Calculated properties

Calculations on V5W4Rh (P4/mmm) with r2SCAN meta-GGA yield a resistivity times mean free path along worst axis of 16.5 ×10⁻¹⁶ Ω m².
With r2SCAN meta-GGA, we obtain for Ag2MgBa2 (C2/m) a resistivity times mean free path along worst axis of 37.5 ×10⁻¹⁶ Ω m².
Calculations on Pd2CoNiTe6 (R3) with r2SCAN meta-GGA yield a resistivity times mean free path along worst axis of 24.2 ×10⁻¹⁶ Ω m² and a spin polarisation of current of 45 %.
With r2SCAN+rVV10, we obtain for monoclinic Cr5Te8 a resistivity times mean free path along worst axis of 48.0 ×10⁻¹⁶ Ω m² and a spin polarisation of current of 31 %.
With r2SCAN meta-GGA, we obtain for AlRuTi (Cmcm) a resistivity times mean free path along worst axis of 23.3 ×10⁻¹⁶ Ω m².
Calculations on PdTa2S5 (C2/m) with r2SCAN meta-GGA yield a resistivity times mean free path along worst axis of 165 ×10⁻¹⁶ Ω m².
With r2SCAN meta-GGA, we obtain for CoScGe3 (Cmmm) a resistivity times mean free path along worst axis of 28.2 ×10⁻¹⁶ Ω m².
With r2SCAN meta-GGA, we obtain for MgHf3N (Cmcm) a resistivity times mean free path along worst axis of 54.2 ×10⁻¹⁶ Ω m².
Calculations on La8S (P-62m) with r2SCAN meta-GGA yield a resistivity times mean free path along worst axis of 56.1 ×10⁻¹⁶ Ω m².
With r2SCAN meta-GGA, we obtain for La2Pt8Sn (Amm2) a resistivity times mean free path along worst axis of 28.3 ×10⁻¹⁶ Ω m².
With r2SCAN meta-GGA, we obtain for BiSn4In15 (P4/mmm) a resistivity times mean free path along worst axis of 10.5 ×10⁻¹⁶ Ω m².
Calculations on Cu2Sc6O (P21/c) with r2SCAN meta-GGA yield a resistivity times mean free path along worst axis of 508 ×10⁻¹⁶ Ω m².
With r2SCAN meta-GGA, we obtain for In6Ir (P4/mmm) a resistivity times mean free path along worst axis of 14.5 ×10⁻¹⁶ Ω m².
Calculations on Hf4Co3Ru (I4/mmm) with r2SCAN meta-GGA yield a resistivity times mean free path along worst axis of 18.0 ×10⁻¹⁶ Ω m² and a spin polarisation of current of 49 %.
Calculations on AlPd5P (P4/mmm) with r2SCAN meta-GGA yield a resistivity times mean free path along worst axis of 38.0 ×10⁻¹⁶ Ω m².
Calculations on Zn3Cu2Ce (P6/mmm) with r2SCAN meta-GGA yield a resistivity times mean free path along worst axis of 13.8 ×10⁻¹⁶ Ω m².